{"formula": "Pb2RuNbO6", "sg": "I4/m", "xc": "r²SCAN", "remark": "another spin order may be lower", "magnetic moment per formula unit [μB]": 1.00}
{"formula": "TiMnSe4", "sg": "P2/m", "xc": "rev-vdW-DF2", "magnetic moment per formula unit [μB]": 2.62}